Simulation summary

formula; space group; case; functional; remark; result
rhombohedral Al3 Cu1 O6; R3; -; r²SCAN+U; -; atomic volume 8.8 Å³/atom
tetragonal Ge2 Hf1 V2 Zr1; I4mm; -; PBEsol; -; bulk elastic modulus 163 GPa
hexagonal N2 S1 Sc4 Sn1; P6̄m2; -; r2SCAN; -; "elastic shear modulus 92.0 GPa; E-modulus 223 GPa; negative ratio of transverse to axial strain 0.21; ρ 4.75 g/cc; B 130 GPa; elastic anisotropy index Aᵁ 0.01"
orthorhombic As2 Pt1 Rb2; Cmcm; free holes; r²SCAN with spin–orbit coupling; The undoped crystal's own electrons and holes change the coefficient by 10 μV/K or more up to 10¹⁹ per cm³ at 600 K and up to 10²⁰ at 900 K, and the second set's often at heavier doping and lower temperature too. Those values, of which some even have their sign reversed, hang on the gap, and on giving electrons and holes the same relaxation time. r2SCAN usually makes a gap too narrow; "absolute Seebeck coefficient S(T = 900 K) at doping level N = 1e+18 cm⁻³ -17 μV K⁻¹; absolute Seebeck coefficient S(T = 900 K) at doping level N = 1e+19 cm⁻³ 99 μV K⁻¹; absolute Seebeck coefficient S(T = 900 K) at doping level N = 1e+20 cm⁻³ 278 μV K⁻¹; absolute Seebeck coefficient S(T = 900 K) at doping level N = 1e+21 cm⁻³ 84 μV K⁻¹"
tetragonal AlVO₄ (aluminum vanadate); I4₁/amd; -; AM05; -; theoretical electronic band gap 3.03 eV
monoclinic Ca1 Mg5 S6; C2/m; -; r2SCAN; -; low-frequency dielectric constant 15.3
trigonal Cl6 Ga1 Ge1 Rb1; P312; -; LDA; doubtful; orientationally averaged effective hole mass (harmonic average) 5.011 m_0
hexagonal Cu3 S3 Sr1; P6₃/m; -; r2SCAN; -; "Drude plasma energy ħΩ_p 2.13 eV; rms band velocity at the Fermi level 3.34 ×10⁵ m/s; ρλ 37.3 ×10⁻¹⁶ Ω m²; smallest principal plasma frequency 0.68 eV; maximum plasma energy ħω_p 3.57 eV; electrical resistivity times electron mean free path (ρ·λ) for transport along the best axis 13.5 ×10⁻¹⁶ Ω m²"
P3121 Se(10-10) on Immm RbO(013), fit 2; -; -; r²SCAN+rVV10; -; "separation work 0.353 J m⁻²; d_min (film–substrate) 2.73 angstrom; interface dipole 2.98 eV"
orthorhombic La3 O7 Sb1; Cmcm; -; r2SCAN; -; "second-order elastic constant C44 89.5 GPa; second-order elastic constant C55 68.0 GPa; second-order elastic constant C66 69.2 GPa"
Cu2ZnGeTe4; I-42m; (110) surface; r2SCAN; -; specific surface energy 0.41 J m⁻²
orthorhombic Nb5 Ni1; Cmmm; pressurized to 20 GPa; PET-MAD-S 1.6 (machine-learned potential); -; lowest zone-center optical phonon frequency (negative if imaginary) 126.7 1/cm
orthorhombic Ag2 F5 Sc1; Immm; pressurized to 6 GPa; r²SCAN+D3(BJ)-ATM; -; low-frequency dielectric constant 8.2
orthorhombic RbBF₄ (rubidium tetrafluoroborate); Pnma; (110) face; r2SCAN; -; specific surface energy 0.19 J m⁻²
monoclinic Ba1 O6 P2 Rb2; C2/m; -; r2SCAN; -; "electron effective mass perpendicular to the bc plane 0.53 m_0; electron effective mass along the b axis 0.65 m_0; effective mass of electrons along the crystallographic c axis 1.2 m_0"
trigonal Ge2 Mg1 Pd2 Th1; P3̄m1; -; r2SCAN; -; "small-sphere absorption in water over the 400–700 nm range 17 μm²/μm³; small-sphere absorption in water over the 700–1350 nm range 9.7 μm²/μm³"